{"compound": "Hf4CuInN2", "space_group": "P-6m2, No. 187", "method": "DFT-r2SCAN", "lightness (L*)": 75, "colour parameter a*": 5, "b* (CIELAB color)": 0.00, "C*_ab": 5}
{"compound": "Ca3Ag8Ga3", "space_group": "Immm, No. 71", "method": "DFT-r2SCAN", "lightness (L*)": 89, "colour parameter a*": 0.00, "b* (CIELAB color)": 2, "C*_ab": 2}